First-principles data

1. Mg₃SbN [Pm-3m, no. 221]: r²SCAN D_calc 4.23 g/cm^3, energy above the convex hull of competing phases -37 meV/atom, cohesive energy (E_coh) 3.25 eV/atom
2. In5GaO8 [F-43m]: r2SCAN+rVV10 D_calc 6.81 g/cm^3, energy above the convex hull of competing phases 175 meV/atom, cohesive energy (E_coh) 4.48 eV/atom, density of states at the Fermi level 0.18 per eV per atom
3. SnNa₂GeCl₆ [R3, no. 146]: HSE effective mass of electrons 1.16 m_e
4. K2ScSbTe4 [P2/m]: HSE calculated band gap Eg 1.69 eV
5. CoIr2 [Immm]: r²SCAN C_abs/V of a small sphere in water (400–700 nm) 7.7 μm²/μm³, C_abs/V of a small sphere in water (700–1350 nm) 2.7 μm²/μm³
6. LaOF(101) on InSe(0001) (P-6m2): r2SCAN+rVV10 with HSE06 band edges hole barrier from LaOF into InSe -0.972 eV, electron barrier from InSe into LaOF 4.32 eV
7. NiSrBaGe [R3m, no. 160]: HSE calculated band gap Eg 0.00 eV
8. PtFe₂Mn [I4/mmm, no. 139]: MS1 (remark: not the ground state) net magnetization 2.32 μB/atom